Formula	Space group	Functional	Result	lab value
LiSi$_2$B	P4$_2$/nmc	r2SCAN shifted to the HSE06 gap	refractive index at 589 nm (across c) 4.46; refractive index at 589 nm (along c) 4.95	-
Ba$_2$CaOs$_3$O$_{12}$	C2	r2SCAN shifted to the HSE06 gap	refractive index at 589 nm (along b) 2.15; refractive index at 589 nm (at 49° from c) 2.35; refractive index at 589 nm (at 18° from a) 2.64	-
CaTiO$_3$	R$\bar{3}$c	r2SCAN shifted to the HSE06 gap	refractive index at 589 nm (across c) 2.32; refractive index at 589 nm (along c) 2.30	CaTiO3 (perovskite, Pnma): refractive index = 2.34 (natural mineral), refractive index = 2.38 (at 589 nm, mean index)
AgScCr$_2$O$_8$·2H$_2$O	P$\bar{1}$	r2SCAN shifted to the HSE06 gap	refractive index at 589 nm (at 34° from c) 2.17; refractive index at 589 nm (nearly perpendicular to the bc plane) 2.21; refractive index at 589 nm (at 13° from b) 2.29	-
LaBiF$_6$	Amm2	r2SCAN shifted to the HSE06 gap	refractive index at 589 nm (along a) 1.75; refractive index at 589 nm (along b) 1.77; refractive index at 589 nm (along c) 1.73	-
C$_4$H$_6$CoN$_{14}$	P$\bar{1}$	r2SCAN+rVV10 shifted to the HSE06 gap	refractive index at 589 nm (at 32° from b) 1.66; refractive index at 589 nm (at 31° from a) 1.85; refractive index at 589 nm (at 27° from c) 2.01	-
BeTe	P42/mnm	r2SCAN shifted to the HSE06 gap with spin–orbit coupling	refractive index at 589 nm (across c) 2.72; refractive index at 589 nm (along c) 2.65	BeTe (F-43m): refractive index = 2.65 (at 589 nm)
Pr$_4$O$_4$(PO$_4$)Cl	Pmn2$_1$	r2SCAN shifted to the HSE06 gap	refractive index at 589 nm (along a) 1.87; refractive index at 589 nm (along b) 1.93; refractive index at 589 nm (along c) 1.93	-
C$_{22}$H$_4$F$_{10}$N$_4$O$_2$	P$\bar{1}$	r2SCAN+rVV10 shifted to the HSE06 gap	refractive index at 589 nm (at 35° from a) 1.47; refractive index at 589 nm (at 28° from b) 2.02; refractive index at 589 nm (at 29° from c) 2.47	-
SnGeO$_4$	I4$_1$md	r2SCAN shifted to the HSE06 gap	refractive index at 589 nm (across c) 1.95; refractive index at 589 nm (along c) 2.02	-
Tl$_2$PdF$_5$	P4/mmm	r2SCAN shifted to the HSE06 gap	refractive index at 589 nm (across c) 1.79; refractive index at 589 nm (along c) 2.83	-
Dy2B4O9	P-1	r2SCAN shifted to the HSE06 gap	refractive index at 589 nm (at 49° from b) 1.79; refractive index at 589 nm (at 23° from a) 1.82; refractive index at 589 nm (at 19° from c) 1.83	-